Ga₃Sb₃Te₄Se₂ (space group P1̄)
functional: PET-OMAD-S (machine-learned potential)
compression modulus: 46 GPa

MnNi₄Sn (space group C2/m)
functional: r2SCAN meta-GGA
manganese electric field gradient (Vzz): 2.50 ×10²¹ V/m²
quadrupole asymmetry parameter for manganese: 0.75
absolute value of the nuclear quadrupole coupling constant of manganese: 20.0 MHz
highest ν_NQR(Mn): 5.50 MHz
tin electric field gradient (Vzz): 4.98 ×10²¹ V/m²
quadrupole asymmetry parameter for tin: 0.98